Computed values

| Compound | Symmetry | Case | Theory | Remark | Result | measured |
|---|---|---|---|---|---|---|
| RbLiMg$_{3}$O$_{4}$ | Cm | - | HSE06 | - | ρ$_{calc}$ 3.337 g/cm^3; average nearest-neighbor distance ⟨d$_{NN}$⟩ 2.059 angstrom; lattice parameter a 11.42 angstrom; lattice constant b 3.439 angstrom; lattice parameter c 8.031 angstrom; lattice parameter β (conventional cell) 133.6 degrees | - |
| Ti$_{2}$GaSi | P4/mbm | - | r2SCAN | - | ρ$_{calc}$ 5.21 g/cm^3; decomposition energy ΔE$_{d}$ (compound minus competing phases) 13 meV per atom; cohesive energy (E$_{coh}$) 4.89 eV atom⁻¹; electronic DOS g(E$_{F}$) 0.58 per eV per atom | - |
| Sm$_{2}$OS$_{2}$ | P2$_{1}$/c | - | r2SCAN | - | ρ$_{calc}$ 6.13 g/cm^3; decomposition energy ΔE$_{d}$ (compound minus competing phases) 4 meV per atom | - |
| ScRe$_{2}$CoB$_{3}$ | Cmcm | - | r2SCAN | - | ρ$_{calc}$ 11.61 g/cm^3; cohesive energy (E$_{coh}$) 6.47 eV atom⁻¹; electronic DOS g(E$_{F}$) 0.281 per eV per atom | - |
| CuSn$_{3}$As$_{5}$ | P-1 | without spin polarization | r2SCAN+rVV10 | - | ρ$_{calc}$ 5.48 g/cm^3; cohesive energy (E$_{coh}$) 3.35 eV atom⁻¹; electronic DOS g(E$_{F}$) 0.099 per eV per atom | - |
| BaCaFe2N2 | P-4m2 | - | r2SCAN | - | ρ$_{calc}$ 4.93 g/cm^3; decomposition energy ΔE$_{d}$ (compound minus competing phases) 77 meV per atom; cohesive energy (E$_{coh}$) 4.42 eV atom⁻¹; electronic DOS g(E$_{F}$) 0.01 per eV per atom | - |
| hcp Hf | P6$_{3}$/mmc | - | r2SCAN | - | ρ$_{calc}$ 13.32 g/cm^3; decomposition energy ΔE$_{d}$ (compound minus competing phases) 0 meV per atom; cohesive energy (E$_{coh}$) 6.43 eV atom⁻¹; electronic DOS g(E$_{F}$) 0.62 per eV per atom | density 13.1 g/cm³ (α, 300 K), cohesive energy 619.2 kJ/mol (enthalpy of atomisation) |
| LuCu5 | P6/mmm | - | r2SCAN | - | ρ$_{calc}$ 9.602 g/cm^3; average nearest-neighbor distance ⟨d$_{NN}$⟩ 2.532 angstrom; lattice parameter a 4.943 angstrom; lattice parameter c 4.026 angstrom; average distance from the Cu site to its first coordination shell 2.469 angstrom | - |
| ScTiNi2Sn2 | P-4m2 | - | r2SCAN | - | ρ$_{calc}$ 6.82 g/cm^3; decomposition energy ΔE$_{d}$ (compound minus competing phases) 15 meV per atom; cohesive energy (E$_{coh}$) 4.69 eV atom⁻¹; electronic DOS g(E$_{F}$) 0.84 per eV per atom | - |
| BiCO$_{3}$ | R3m | - | rev-vdW-DF2 | - | ρ$_{calc}$ 6.29 g/cm^3; decomposition energy ΔE$_{d}$ (compound minus competing phases) 74 meV per atom | - |
| amorphous Co$_{62}$Zr$_{20}$B$_{13}$Mo$_{5}$ | - | - | r2SCAN | a learned potential made the glass | volumetric mass density 8.035 g/cm^3; formation energy -0.066 eV atom⁻¹ | - |
| Rh$_{2}$AgZn$_{3}$ | Cmmm | - | r2SCAN | - | ρ$_{calc}$ 10.16 g/cm^3; decomposition energy ΔE$_{d}$ (compound minus competing phases) -1 meV per atom; cohesive energy (E$_{coh}$) 3.40 eV atom⁻¹; electronic DOS g(E$_{F}$) 0.14 per eV per atom | - |
| Cs$_{6}$MnFeO$_{6}$ | P2$_{1}$ | - | r2SCAN+U | - | ρ$_{calc}$ 5.04 g/cm^3 | - |
| Ca3Ge2O7 | Cmc21 | - | r2SCAN | - | ρ$_{calc}$ 4.68 g/cm^3; decomposition energy ΔE$_{d}$ (compound minus competing phases) 82 meV per atom; cohesive energy (E$_{coh}$) 5.43 eV atom⁻¹ | Ca3Ge2O7 (phase not stated): density 3.63 g/cm³ |
| amorphous Ta67Ba33 oxide | - | - | r2SCAN+rVV10 | a learned potential made the glass | density d 6.88 g/cm^3 | - |
| NaFeS$_{2}$ | P-4m2 | - | r2SCAN+rVV10 | - | ρ$_{calc}$ 2.64 g/cm^3; decomposition energy ΔE$_{d}$ (compound minus competing phases) 95 meV per atom; cohesive energy (E$_{coh}$) 3.88 eV atom⁻¹ | - |